Calculated properties

Crystal & Symmetry & Method & States at the Fermi level per eV per atom of its element (La 5d) & States at the Fermi level per eV per atom of its element (La 4f) & States at the Fermi level per eV per atom of its element (Pd 4d) & States at the Fermi level per eV per atom of its element (Ga 4s) & States at the Fermi level per eV per atom of its element (Ga 4p) & States at the Fermi level per eV per atom of its element (Sn 5s) \\
\hline
Ga1 La2 Pd4 Sn1 & P-3m1, No. 164 & r²SCAN & 0.66 & 0.080 & 0.24 & 0.045 & 0.70 & 0.029 \\